MoCrIr$_6$ intermetallic (P$\bar{6}$m2) / DFT (r2SCAN) / Cr spin moment magnitude (with SOC): 2.28 μ_B / Ir spin moment magnitude (with SOC): 0.15 μ_B / net spin moment μ$_S$ from a spin-orbit calculation: 1.44 μB per formula unit